Simulation summary

Q: What does r2SCAN+rVV10 give for Rb2CaMgSb2 in P-4m2, #115?
A: The ab-plane effective electron mass is 0.18 m_0 and the effective mass of electrons along the crystallographic c axis is 0.25 m_0.